Simulation summary

Q: What does HSE06 give for La2MgRuO6 (space group R-3)?
A: The theoretical lowest direct bandgap is 2.09 eV.

Q: What does HSE06 give for Fe5Pt (space group P-1)?
A: The theoretical energy band gap is 0.0 eV.

Task: estimate the the study of adsorption in HSE06+D4 (starting from r2SCAN's structures) result for the AgPSe(100) surface (space group Pnma).
Answer: ΔE_ads of O (HSE06-D4) 0.65 eV, ΔE_ads of S (HSE06-D4) 0.34 eV and E_ads(O) − E_ads(S) (HSE06+D4) 0.315 eV

Task: estimate the r2SCAN+rVV10 result for Br4I2K2Zr (space group C2/m).
Answer: theoretical minimum vertical band gap in the presence of SOC 2.42 eV

Q: What does r2SCAN give for the BCl12Sc7(11-20) surface (space group R3) (Cl-terminated, with Cl and Cl beneath, from the bulk band edges)?
A: The VBM depth below vacuum is 4.2 eV.

Q: What does r2SCAN give for NdOCl (space group P4/nmm) (at 600 K)?
A: The lattice contribution to the thermal conductivity is 2.9 W/mK, the lattice thermal conductivity κl in the absence of isotopic disorder is 2.9 W/mK, the lattice thermal conductivity at a crystallite size of 100 nm is 2.5 W/mK, the phonon thermal diffusivity is 1.3 mm²/s, the heat capacity at constant volume (Cv) is 2.15 MJ/(m³ K) and the anharmonic phonon line width in % of frequency (heat-capacity-weighted average) is 4.7.

Q: What does PBEsol give for CdMg2S2Te (space group P3m1)?
A: The heat of formation is -0.9 eV/atom.

Q: What does r2SCAN+rVV10 give for BrOU (space group R-3m)?
A: The reflectance (λ = 450 nm) is 12 %, the reflectance (λ = 550 nm) is 19 %, the reflectance (λ = 633 nm) is 24 % and the reflectance (λ = 650 nm) is 24 %.

Task: estimate the r2SCAN result for O7Sr3Tc2 (space group I4/mmm).
Answer: E_hull 0.0 meV per atom, cohesive energy Ec 5.69 eV/atom and density 5.92 g cm⁻³

Task: estimate the r2SCAN+U result for Li3Cu4FeO8 (space group C2/m).
Answer: saturation magnetisation μ_0M_s 0.73 T and spin polarisation P(EF) -90 %

Task: estimate the AFQMC on cohesion (with the RPA's size correction) result for Cs2LiSb (space group Cmcm).
Answer: E_coh (AFQMC) 2.07 eV/atom and ratio of the correlation contribution to the total cohesive energy 52 %

Task: estimate the r2SCAN+rVV10 result for CaO6S2 (space group R3).
Answer: G 6.1 GPa, Young's modulus 15.8 GPa, Poisson ratio (ν) 0.30, density 2.23 g cm⁻³, B 11.5 GPa and elastic anisotropy index Aᵁ 6.7

Task: estimate the r2SCAN result for SnTiZn2 (space group P4/mmm).
Answer: Ti 3d projected DOS at the Fermi level (states/eV per Ti atom) 0.86, Zn 3d projected DOS at the Fermi level (states/eV per Zn atom) 0.008, Sn 5s projected DOS at the Fermi level (states/eV per Sn atom) 0.003 and Sn 5p projected DOS at the Fermi level (states/eV per Sn atom) 0.13

Q: What does PBEsol give for AgMo3 (space group Cmmm)?
A: The B0 is 224 GPa.

Q: What does r2SCAN+rVV10 give for phosphorene monolayer/TaN(100) (remark: the sheet didn't stay whole)?
A: The interfacial spacing is 2.50 Å, the contact work function is 3.11 eV and the sheet-induced vacuum level shift is 1.22 eV.

Q: What does r2SCAN give for Sn in place of Si at the interface of ScSi(010) on Si(001) (0.42×10¹⁴ per cm²) (remark: an idealized interface; this method failed its lab check)?
A: The segregation energy from bulk Si is -0.05 eV and the E_seg (relative to bulk ScSi) is -0.21 eV.

Task: estimate the r2SCAN + SOC result for CB electrons in Ga2GeN4Zn (space group I-42m).
Answer: (S²σ/τ)_max at T = 300 K 1.7 ×10¹⁰ W/(m K² s), (S²σ/τ)_max at T = 600 K 4.7 ×10¹⁰ W/(m K² s) and (S²σ/τ)_max at T = 900 K 8.5 ×10¹⁰ W/(m K² s)

Task: estimate the r2SCAN with HSE06 band edges result for Sr_Ag in AgCuGa2Se4 (space group I-4).
Answer: charge-state transition level (+1/0) referenced to the VBM 1.30 eV and charge-state transition level (+1/0) under the CBM 0.01 eV

Q: What does HSE06 give for F6LiMnV (space group P42nm) (remark: the magnetic order is undecided)?
A: The site magnetic moment (max.) is 4.25 Bohr magnetons, the saturation magnetisation μ_0M_s is 0.33 T and the energy advantage of parallel spin alignment over the best alternative arrangement is -5 meV per magnetic atom.

Task: estimate the r2SCAN+U result for Cl6NpPbRb (space group P-31c).
Answer: E_hull 50 meV per atom and density 3.74 g cm⁻³

Q: What does r2SCAN give for Ba2Ni5Zn12 (space group R-3m)?
A: The ⟨V_Bader⟩(Ba) is 24.6 Å^3, the ⟨V_Bader⟩(Ni) is 13.6 Å^3 and the ⟨V_Bader⟩(Zn) is 15.6 Å^3.

Q: What does r2SCAN+rVV10 give for F8H2LiPt (space group P-1)?
A: The saturation magnetisation μ_0M_s is 0.089 T.

Q: What does r2SCAN + SOC give for holes in MgS2O7 (space group P-1) (remark: The holes are so heavy that they may hop rather than move in bands, which the calculation assumes)?
A: The absolute Seebeck coefficient S(T = 300 K) at doping level N = 1e+18 cm⁻³ is 750 μV/K, the absolute Seebeck coefficient S(T = 300 K) at doping level N = 1e+19 cm⁻³ is 551 μV/K, the absolute Seebeck coefficient S(T = 300 K) at doping level N = 1e+20 cm⁻³ is 352 μV/K and the absolute Seebeck coefficient S(T = 300 K) at doping level N = 1e+21 cm⁻³ is 147 μV/K.

Task: estimate the PBEsol result for Zn2MnWO6 (space group P21/c).
Answer: mean bond length between the Zn site and its 8 nearest neighbours 2.382 Å

Task: estimate the r2SCAN with HSE06 band edges result for Pt_Si in quartz (O2Si) (space group P3221).
Answer: zero-phonon line (ZPL) for electron capture at q = 0 4.08 eV, lattice reorganization energy λ (e⁻ capture, initial q = 0) 1.06 eV, average phonon energy for electron capture in charge state 0 88 meV, Huang–Rhys factor (lower bound) for electron capture in the 0 charge state 12.0, classical barrier for nonradiative electron capture in the 0 charge state 2.15 eV and peak photon energy emitted if electron capture by the 0 charge state is radiative 3.02 eV

Q: What does vdW-DF give for TaNi (space group P4/nmm)?
A: The lowest q = 0 optical phonon frequency ν_opt (minus sign if imaginary) is 132.6 cm^-1.

Q: What does r2SCAN+rVV10 give for C18H20CoN4O6 (space group P-1)?
A: The Vzz at the Co nucleus is -13.2 ×10²¹ V/m², the asymmetry parameter η of the Co EFG tensor is 0.82, the magnitude of the Co quadrupole coupling constant is 134 MHz and the highest-frequency Co NQR line is 26.7 MHz.

Q: What does r2SCAN+rVV10 give for Na4SrSb2 (space group R-3m)?
A: The Vzz at the Sr nucleus is 0.97 ×10²¹ V/m², the asymmetry parameter η of the Sr EFG tensor is 0.00, the magnitude of the Sr quadrupole coupling constant is 7.16 MHz, the highest-frequency Sr NQR line is 1.19 MHz, the Vzz at the Sb nucleus is 2.05 ×10²¹ V/m² and the asymmetry parameter η of the Sb EFG tensor is 0.00.

Q: What does r2SCAN give for Mg2Pd3Zn4 (space group C2/m)?
A: The color coordinate L* is 83, the CIELAB a* is 4, the yellowness (b*) is 6 and the C* (CIELAB color) is 7.

Task: estimate the r2SCAN result for Sn4Th5 (space group P63/mcm).
Answer: heat of formation -0.7 eV/atom

Q: What does HISS give for GaAuTe2 (space group R-3m) (on the lattice of ScAuTe2)?
A: The theoretical energy band gap is 0.0 eV.

Q: What does r2SCAN+rVV10 shifted to the HSE06 gap give for AsBa6Bi3 (space group P21/c)?
A: The theoretical energy difference ΔE (absorption onset minus band gap) is 0.17 eV, the optical absorption edge at 10 μm⁻¹ (direct transitions only) is 1.74 eV, the α_dir(589 nm) is 30 per μm and the ideal solar cell efficiency for a 0.5 μm thick absorber with direct absorption only is 26.8 %.